r2SCAN+rVV10 predicts that niobium silicon oxide glass (Si/(Nb+Si) = 0.39) (remark: a learned potential made the glass) has a density of 3.351 g/cc, an elastic modulus (E) of 49.778 GPa, a mean number of nearest neighbours around a cation of 4.831, a mean bond length of 1.833 Å and a ΔE_form of -2.853 eV per atom. DFT (r2SCAN) predicts that HoVB4 (space group Cmmm) has a density of 7.25 g/cc, a decomposition energy ΔEd (compound minus competing phases) of -33 meV/atom and a Fermi-level density of states of 0.17 per eV per atom. DFT (r2SCAN) predicts that Zr10In3Sb3 (space group P-62m) has a density of 7.42 g/cc, a decomposition energy ΔEd (compound minus competing phases) of 4 meV/atom, a cohesive energy Ec of 5.09 eV per atom and a Fermi-level density of states of 0.48 per eV per atom. DFT (r2SCAN) gives Co–Hf–Mo glass (79 at.% Co, 15 at.% Hf and 6 at.% Mo) (remark: a learned potential made the glass) a density of 10.4 g/cc. r2SCAN+rVV10 gives NaBaHgBi (space group F-43m) a density of 7.20 g/cc, a decomposition energy ΔEd (compound minus competing phases) of 9 meV/atom and a cohesive energy Ec of 2.40 eV per atom. r2SCAN+rVV10 predicts that KPO3 (space group Pbcm) has a density of 2.90 g/cc and a cohesive energy Ec of 5.07 eV per atom. When KPO3 (phase not stated) is measured, the density is 2.45 g/cm³ (293 K). DFT (r2SCAN) gives La2Pt4GaGe3 (space group P-4m2) a density of 11.5 g/cc. DFT (PBEsol) predicts that Zr5C4Sb (space group P6_3/mmc) has a density of 7.13 g/cc and a Fermi-level density of states of 0.20 per eV per atom.